{"formula": "RbTlCuAuI4", "sg": "C2", "xc": "r2SCAN", "remark": "without LO-TO splitting", "highest Γ-point phonon frequency [cm^-1]": 241}
{"formula": "TiPd3Sn", "sg": "Cmcm", "xc": "r2SCAN", "Re(ε) at 633 nm": 5.5, "imaginary part of the relative permittivity at 633 nm": 21}